According to r2SCAN, Hf4N5 (space group C2/m) has a total spin moment of 0.00 μB/formula unit.